DFT results

* tetragonal MoWNb2 (No. 123): PET-OMat-S (machine-learned potential) cell volume per atom 17 Å^3/atom